DFT results

At the PET-OMAD-S (machine-learned potential) level, niccolite (NiAs) (at 4 gigapascals) shows a frequency of the lowest Γ-point optical mode (negative values denote imaginary frequencies) of 141.1 1/cm, an average linear CTE at 300 K of 12.69 ppm/K, an average Grüneisen parameter at 300 K of 2.126, a C_p at 300 K of 47.88 J/(mol K) and an entropy at 298.15 K of 65.84 J/(mol K). In the lab, NiAs (P63/mmc) at ambient pressure shows a standard entropy of 45.4 J/(mol K) (298.15 K).
According to PET-OMAD-S (machine-learned potential), L12 TiZn3 has a frequency of the lowest Γ-point optical mode (negative values denote imaginary frequencies) of 137.4 1/cm, an average linear CTE at 300 K of 18.42 ppm/K, an average Grüneisen parameter at 300 K of 1.861, a C_p at 300 K of 97.64 J/(mol K) and an entropy at 298.15 K of 135.96 J/(mol K).